r²SCAN gives a dilute Hf solute in Ni2GeSi (P21/m) (remark: it replaces Si) a dissolution enthalpy under solute-saturated conditions of 2.00 eV and a ΔV of 8.5 Å³ per solute atom.

r2SCAN+rVV10 predicts that monoclinic Rb2HgZn2Se4 (C2/m, no. 12) has a per-atom electron population of the occupied Rb(4p) states of 6.0, a VBM-referenced center of mass of the occupied Rb 4p partial DOS of -11.33 eV, a per-atom electron population of the occupied Hg(5d) states of 10, a VBM-referenced center of mass of the occupied Hg 5d partial DOS of -6.74 eV, a per-atom electron population of the occupied Zn(3d) states of 10 and a VBM-referenced center of mass of the occupied Zn 3d partial DOS of -6.86 eV.